Compound & Symmetry & Functional & Remark & Electronic part of the thermal conductivity at 300 K derived from the electrical resistivity via the W–F law [W/(m·K)] & B/G & v$_{l}$ [km/s] & Shear sound velocity [km/s] & v$_{m}$ [km/s] & Debye temperature T$_{D}$ [K] & κ$_{min}$ [W/(m·K)] \\
\hline
TiCoGa$_{5}$ & P4/mmm, #123 & r2SCAN meta-GGA & metallic, and in good metals electrons carry most of the heat & 38 & 2.04 & 5.29 & 2.88 & 3.21 & 388 & 1.0 \\